First-principles data

formula; space group; case; functional; remark; result
beta-MoSi2; P6222; (10-11) surface; r2SCAN; -; surface energy 2.15 J/m²
Ga3Al3Sb5As; P3m1; -; r2SCAN; -; "density 4.807 g/cm³; mean distance to the nearest neighbour 2.608 Å; lattice constant a 4.280 Å; lattice constant c 21.20 Å; mean distance from the Sb site to its 4 nearest neighbours 2.648 Å"
Zn5HgCdO7; R3m, rhombohedral; -; r2SCAN; doubtful: the gap is so narrow that the bands may be crossed or inverted; calculated band gap 0.02 eV
Au4MgY2Si3; P-4m2, tetragonal; -; r2SCAN; -; "interband ε2 (0.5 eV) 73; interband ε2 (0.75 eV) 42; interband ε2 (1 eV) 25; interband ε2 (1.25 eV) 19; interband ε2 (1.5 eV) 15; interband ε2 (2 eV) 15"